HSE06 predicts that KO3Br (P21/m, #11) has a computed band gap of 5.76 eV.
r2SCAN gives HfTaC2 (P4/mmm, #123) a permittivity at 633 nm (ε1) of 0.41 and a permittivity at 633 nm (ε2) of 5.3.
r2SCAN gives Hf3Pd4Bi4 (I-42m, #121) a static permittivity of 24.9.
r2SCAN predicts that Sr2LaY3Bi2Se12 (Pc) has an energy of formation of -1.70 eV per atom.